First-principles data

Within DFT-r2SCAN, MgSiO₃ post-perovskite (Cmcm, #63) (+2% uniaxial strain along [010]) is found to have a largest Mg–ligand distance in the first coordination shell of 2.285 angstrom and an avg. transverse strain ε_T of -0.219 %.